1. MgCd2SSe2 [P3m1, no. 156]: BEEF-vdW unit cell volume (Z = 1) 133.3 Å³, volume per atom 22.21 Å³
2. MoW3Rh8 [Cm, no. 8]: SevenNet-0 (machine-learned potential) unit cell volume 352.4 Å³, number of atoms in the cell 24, volume per atom 14.68 Å³
3. Ge2HfTiO6 [Amm2, no. 38]: MACE-MPA-0 (machine-learned potential) cell volume (20 atoms) 270.0 Å³, volume per atom 13.50 Å³
4. YAuTe2 [R-3m, no. 166]: HSE06 hybrid DFT cell volume (hexagonal axes) 449.2 Å³, number of formula units Z 3, volume per atom 37.43 Å³